hexagonal TbO3H3 [P6_3/m] | DFT (r2SCAN) | unit-cell volume (14 atoms) 121.4 Å³ | volume per atom 8.670 Å³
WCo4Al [P-3m1] | r2SCAN+rVV10 | unit-cell volume 144.0 Å³ | number of formula units Z 2
face-centered cubic Sc | DFT (r2SCAN) | unit-cell volume (4 atoms) 100.7 Å³
AuMg [P4/nmm] | SCAN | unit-cell volume (4 atoms) 71.67 Å³
ZrHfC2 [P4/mmm] | MACE-MPA-0 (machine-learned potential) | unit-cell volume 51.58 Å³ | number of formula units Z 1 | volume per atom 12.89 Å³
AgAuB2O4 [C2] | rev-vdW-DF2 | unit-cell volume (Z = 2) 204.5 Å³
Al3Mo [C2/m] | DFT (r2SCAN) | unit-cell volume (Z = 8) 479.0 Å³ | volume per atom 14.97 Å³
Bi4Li2Te [R-3m] | r2SCAN+D4 | unit-cell volume (hexagonal axes) 659.0 Å³ | number of atoms in the cell 21
SnTiPb2O6 [R3m] | DFT (PBE) | unit-cell volume (hexagonal axes, 30 atoms) 404.7 Å³
CoNi6Zn3 [P21/m] | DFT (r2SCAN) | unit-cell volume 223.8 Å³ | number of atoms in the cell 20
Zn2SnAs3 [Cc] | DFT (PBEsol) | unit-cell volume 570.6 Å³ | number of formula units Z 4 | volume per atom 23.78 Å³
ZnBeSeTe [P3m1] | optB86b-vdW+U | unit-cell volume 90.45 Å³ | number of atoms in the cell 4 | volume per atom 22.61 Å³